First-principles data

formula & symmetry & system & functional & remark & result \\
\hline
Y6C2PTe3 & C2/m & - & r2SCAN & - & reflectance at a wavelength of 450 nm 31 %; reflectance at a wavelength of 550 nm 36 %; reflectance at a wavelength of 633 nm 37 %; reflectance at a wavelength of 650 nm 37 % \\
Mn$_{6}$SrO$_{12}$ & C2/m & - & r2SCAN+U shifted to the HSE06 gap & - & n$_{∞}$ 2.59; optical permittivity ε$_{opt}$ 6.70; refractive index n (λ = 589 nm) 3.11; static electronic birefringence 0.236; optical anisotropy Δn (589 nm) 0.772; photon energy hν at the 1 per micron onset of direct absorption 1.72 eV \\
MoCdLiF$_{6}$ & P$\bar{3}$1c & - & r2SCAN+U & - & net magnetization 0.33 Bohr magnetons per atom \\
Cd3PbSeTe3 & P3m1 & - & LDA & - & hole effective mass (harmonic mean over directions) 0.333 m0 \\
Ti$_{3}$Zr$_{2}$Pb$_{4}$BaO$_{15}$ & Pm & - & r2SCAN & - & first-neighbor distance r(Ti–O) 1.75 Å; first-neighbor distance r(Zr–O) 1.97 Å; first-neighbor distance r(Pb–O) 2.40 Å; first-neighbor distance r(Ba–O) 2.79 Å \\
beta-KSiH3 & Pnma & holes & r2SCAN + SOC & - & (S²σ/τ)_max at T = 300 K 14 ×10¹⁰ W/(m K² s); (S²σ/τ)_max at T = 600 K 26 ×10¹⁰ W/(m K² s); (S²σ/τ)_max at T = 900 K 34 ×10¹⁰ W/(m K² s) \\
SrSi & Pnma & - & r2SCAN & - & wavelength of the reflectance dip 490 nm; reflectance at the dip 32 % \\
In$_{0.0625}$Al$_{0.9375}$P/AlAs$_{0.4375}$P$_{0.5625}$ on a (110) GaP substrate & - & - & HSE06 + SOC & - & electron barrier from In$_{0.0625}$Al$_{0.9375}$P into AlAs$_{0.4375}$P$_{0.5625}$ -0.032 eV; hole barrier from In$_{0.0625}$Al$_{0.9375}$P into AlAs$_{0.4375}$P$_{0.5625}$ -0.303 eV; calculated E$_{g}$(In$_{0.0625}$Al$_{0.9375}$P) 2.108 eV; calculated E$_{g}$(AlAs$_{0.4375}$P$_{0.5625}$) 1.773 eV \\
SnGe4Se2Te3 & R3m & (11-20) surface, 4.1 Å film & r2SCAN+SOC & doubtful: it includes the strain energy of another functional's geometry & γ$_{surf}$ 0.18 J/m2 \\
C10H10N4OS & P-1 & - & r2SCAN+rVV10 & - & shear modulus G 6.4 GPa; modulus of elasticity 16.9 GPa; Poisson's ratio ν 0.33; volumetric mass density 1.54 g/cm³; bulk modulus −V(∂P/∂V) 12.9 GPa; universal anisotropy factor A$_{U}$ 26 \\
NpNa$_{2}$KI$_{6}$ & R3 & - & r2SCAN+rVV10 & - & magnetization 0.11 T \\
NpAc$_{2}$N$_{2}$Te$_{2}$ & C2/m & - & r2SCAN+rVV10 & - & Te-site V$_{zz}$ -3.71 ×10²¹ V/m²; quadrupole asymmetry parameter for tellurium 0.62 \\
Ba3Sc2O5S & P4/mmm & holes & HSE06 + SOC & - & (S²σ/τ)_max at T = 300 K 8.2 ×10¹⁰ W/(m K² s); (S²σ/τ)_max at T = 600 K 23 ×10¹⁰ W/(m K² s); (S²σ/τ)_max at T = 900 K 34 ×10¹⁰ W/(m K² s) \\
MgBeS2 & I-42d & (102) surface & r2SCAN & - & γ$_{surf}$ 0.63 J/m2 \\
FeCoNi3 & Cm & - & WC & doubtful: it includes the strain energy of another functional's geometry & E$_{f}$ -0.03 eV per atom \\
Li3BO3 & P21/c & - & r2SCAN & - & bulk-to-shear modulus ratio 1.78; compressional wave velocity 8.00 km/s; shear-wave speed c$_{s}$ 4.54 km/s; average acoustic velocity 5.04 km/s; θ$_{Debye}$ 733 K; minimum lattice thermal conductivity 2.3 W/m-K \\
Cd$_{2}$Cr$_{2}$C & P$\bar{3}$m1 & double counting: fixed, bands: r2scan, kelvin: 600 & r2SCAN+DMFT at 600 K with a fixed double counting, paramagnetic & - & band gap of the paramagnetic state from DMFT 0.0 eV; maximum single-axis long-lived local moment of the paramagnetic phase from DMFT 0.69 Bohr magnetons; highest DMFT-calculated instantaneous local moment along the quantization axis 2.13 Bohr magnetons \\
cubic BN & - & C at the B position & PBE0 & - & metastable (+1/0) charge transition level above the VBM 5.66 eV; metastable acceptor ionization energy (0/−1) 5.39 eV \\
Sr$_{0.5}$Pb$_{0.5}$TiO$_{3}$/NaNbO$_{3}$ on a (001) SrTiO$_{3}$ substrate & - & - & a dielectric-dependent hybrid + SOC & - & hole barrier from Sr$_{0.5}$Pb$_{0.5}$TiO$_{3}$ into NaNbO$_{3}$ 1.212 eV; calculated E$_{g}$(Sr$_{0.5}$Pb$_{0.5}$TiO$_{3}$) 2.535 eV; calculated E$_{g}$(NaNbO$_{3}$) 3.481 eV \\
C$_{10}$H$_{18}$O$_{2}$ & C2 & - & r2SCAN+rVV10 & - & energy above the ground-state hull 111 meV per atom; cohesive energy E$_{c}$ 4.41 eV per atom; volumetric mass density 1.21 g/cm³ \\
CrInFCl$_{2}$ & P4/mmm & - & PBEsol+DMFT & - & largest paramagnetic-state d-shell local moment at long times 3.909 Bohr magnetons; largest equal-time local magnetic moment of any d shell 3.944 Bohr magnetons \\
Sn$_{2}$In$_{8}$Zn & C2/m & - & r2SCAN & - & reflectance at a wavelength of 450 nm 88 %; reflectance at a wavelength of 550 nm 87 %; reflectance at a wavelength of 633 nm 87 %; reflectance at a wavelength of 650 nm 87 % \\
NaBaZr2O6 & P4/mmm & - & SevenNet-0 (machine-learned potential) & - & lowest q = 0 optical phonon frequency ν$_{opt}$ (minus sign if imaginary) -62.67 cm⁻¹ \\
Zn$_{2}$Ir$_{3}$Fe & Cmmm & - & r2SCAN & - & largest spin magnetic moment in an atom-centered sphere 3.37 Bohr magnetons \\
trigonal SrMg$_{2}$N$_{2}$ (0001)/monoclinic Ba$_{2}$Bi$_{2}$O$_{5}$ (100) heterojunction & - & - & r2SCAN+rVV10 with HSE06 band edges & - & hole barrier from SrMg$_{2}$N$_{2}$ into Ba$_{2}$Bi$_{2}$O$_{5}$ 1.35 eV; electron barrier from Ba$_{2}$Bi$_{2}$O$_{5}$ into SrMg$_{2}$N$_{2}$ 1.56 eV \\
film of tetragonal Pt$_{2}$Si (112) on cubic SrO (100) & - & - & r2SCAN+rVV10 & - & smallest cross-interface atomic separation 1.66 Å; interfacial dipole 2.05 eV \\
V$_{2}$NbBa$_{3}$O$_{9}$ & Cm & - & r2SCAN+U & - & Curie–Weiss temperature 51 K \\
VTiPb$_{2}$O$_{6}$ & I4mm & - & r2SCAN+U & - & net magnetization 0.00 Bohr magnetons per atom \\
Sn$_{2}$BaO$_{3}$ & C2/m & - & r2SCAN+rVV10 & - & first-neighbor distance r(Sn–O) 2.07 Å; first-neighbor distance r(Ba–O) 2.69 Å \\
Ni$_{2}$V$_{2}$NbTa & Amm2 & - & r2SCAN & - & N(E$_{F}$) 0.85 per eV per atom \\
SnZn$_{2}$Ca & Fm$\bar{3}$m & - & r2SCAN & - & volume per atom 21.1 Å³ per atom \\
Li2Gd2Fe5Cu3 & Pmmm & - & PBE+U & - & largest atomic spin magnetic moment 7.110 Bohr magnetons \\